GaAl2Te3 (C2/m), evaluated at temperature T = 300 K
functional: r2SCAN+rVV10
cutoff frequency for 50% of the phonon heat transport: 38 cm⁻¹
cutoff frequency for 90% of the phonon heat transport: 80 cm⁻¹